C4H12N6O4S2 (C2/c) | r2SCAN+rVV10 | electron effective mass: 5.10 m₀
triclinic Hg2CuAgF8 (P-1) | r2SCAN | E_form: -1.6 eV/atom
monoclinic ZnYCa (Cm) | PBEsol (remark: doubtful: it relaxed to a cell whose proportions differ from the given one's by over 8%) | density of states within about 0.4 eV of the Fermi energy: 0.937 states/eV per atom | highest phonon frequency at q = 0 for the cell used in the calculation: 195.9 cm^-1
monoclinic Ga2IrCa2 (C2/c), Ir-193 Mossbauer data | r2SCAN | Ir Mössbauer isomer shift with respect to iridium metal: 0.35 mm/s